DFT (r2SCAN) gives CrB-type ScSi [Cmcm] (at 4 GPa) a largest Sc–ligand distance in the first coordination shell of 2.924 Å and a dilatation ΔV/V of -3.439 %.